First-principles data

[r²SCAN] AcLi3N2 (Ia-3): net moment per formula unit = 0.00 μB
[r²SCAN] Cd9O2S7 (P-4m2): net moment per formula unit = 0.00 μB